DFT results

Experiment gives GaAs (F-43m) a defect level below the conduction band of 5.88 meV (for Ge, shallow donor, Ga site, 1s ground state). When a germanium-on-gallium substitution (GeGa) in ZB gallium(III) arsenide is calculated with hybrid DFT (HSE06) (remark: further charges may be stable), the transition level below conduction band (+1/0) is 0.00 eV.
We ran DFT (r2SCAN) on ZrSc5P6 in C2/m, monoclinic and found that its mean Bader basin volume (Sc) is 10.5 Å³, its mean Bader basin volume (Zr) is 13.4 Å³ and its mean Bader basin volume (P) is 26.4 Å³.
We ran DFT-PBEsol on Al2BAs3 in P3m1, trigonal (+0.5% uniaxial strain along [0001]) and found that its lowest optical phonon at the zone centre (negative if imaginary) is 62.47 cm⁻¹, its mean lattice thermal conductivity at 300 K is 29.93 W/(m K), its lattice thermal conductivity across the c axis at 300 K is 32.10 W/(m K), its lattice thermal conductivity along the c axis at 300 K is 25.59 W/(m K) and its mean lattice thermal conductivity at 300 K with a single isotope of each element is 30.10 W/(m K).
When NH4NaS in R-3m, rhombohedral is calculated with r²SCAN+rVV10, the computed band gap is 3.38 eV.